Computed values

We ran r²SCAN on tetragonal MnNiSi4 (P4/mmm) (remark: the magnetic order is undecided) and found that its magnetic moment per atom is 0.0 μB/atom.
When orthorhombic Ag2SnGeTe4 (Fmm2) is calculated with r2SCAN+rVV10, the calculated band gap with SOC is 0.00 eV.
We ran r²SCAN on In5GaSn4 (P4/mmm) and found that its In 5s partial density of states at the Fermi level per eV per In atom is 0.13, its In 5p partial density of states at the Fermi level per eV per In atom is 0.27, its Ga 4s partial density of states at the Fermi level per eV per Ga atom is 0.12, its Ga 4p partial density of states at the Fermi level per eV per Ga atom is 0.39, its Sn 5s partial density of states at the Fermi level per eV per Sn atom is 0.078 and its Sn 5p partial density of states at the Fermi level per eV per Sn atom is 0.50.
When umbite (K2ZrSi3O9·H2O) is calculated with r²SCAN, the Pugh ratio (K/G) is 1.35, the longitudinal sound velocity is 5.79 km/s, the transverse wave speed c_T is 3.54 km/s, the mean sound velocity v_m is 3.91 km/s, the characteristic Debye temperature Θ is 486 K and the minimum lattice thermal conductivity is 1.3 W/m·K.
When rhombohedral AcAlF6 (R-3m) is calculated with r²SCAN, the Al–F nearest-neighbor distance is 1.80 angstrom and the Ac–F nearest-neighbor distance is 2.65 angstrom.
We ran PET-OMat-S+D3(BJ) (machine-learned potential) on tetragonal SiS2 and found that its direction-averaged lattice contribution to the thermal conductivity at room temperature is 10.79 W/m·K, its in-plane (⊥ c) lattice thermal conductivity at room temperature is 9.615 W/m·K, its κ_L along the c axis at room temperature is 13.13 W/m·K and its isotropic average of the lattice thermal conductivity tensor at room temperature in the absence of isotopic disorder is 10.95 W/m·K.
When orthorhombic Rb3LiSe2 (Ibam) is calculated with r2SCAN+rVV10, the m_e* along a is 0.28 m₀, the effective mass of electrons along the crystallographic b axis is 0.34 m₀ and the m_e*[001] is 0.38 m₀.
We ran r²SCAN on tetragonal ZrFeP (P4/nmm) and found that its optical dielectric constant (real part, 633 nm) is -2.2 and its dielectric loss factor ε″ at 633 nm wavelength is 20.
When Mg2PAs3 (Cmc21) is calculated with GAM (remark: without LO-TO splitting), the highest Γ-point phonon frequency is 386 cm⁻¹.
When η2-CuAl is calculated with r²SCAN, the interband ε_2 at 3 eV is 22 and the interband ε_2 at 5 eV is 5.5.
When monoclinic NiW3B4 (Cm) (+5.4% [100]/[010] shear strain) is calculated with MACE-MPA-0 (machine-learned potential), the minimum optical phonon frequency ω_min at the Γ point (imaginary modes negative) is 72.53 cm⁻¹.
We ran r2SCAN+rVV10 on trigonal Fr2PaCl6 (P-3m1) and found that its local magnetic moment on Pa is 0.92 μB.